We ran WC on La2ScAlO6 [C2/m] and found that its harmonic average of the effective mass of holes over crystal directions is 1.440 m₀.
When Be7BP3 [R3m] is calculated with DFT (r2SCAN), the average volume per atom is 11.2 Å³/atom.
When Ba5Al5P [P-6m2] is calculated with DFT (r2SCAN), the mean net atomic charge of Ba from Bader analysis is 1.07 e, the mean net atomic charge of Al from Bader analysis is -0.68 e and the mean net atomic charge of P from Bader analysis is -1.95 e.
We ran DFT (r2SCAN) on ScIn4 [I4/m] and found that its unscreened Drude plasma energy is 5.73 eV, its minimum principal-axis bare plasma energy ħω_p,min is 5.39 eV, its lowest plasmon excitation energy is 11.77 eV, its plasmonic figure of merit −ε′/ε″ at 633 nm is 0.37, its αs (opaque sample) is 27 % and its light transmittance τv of a 10 nm layer is 13 %.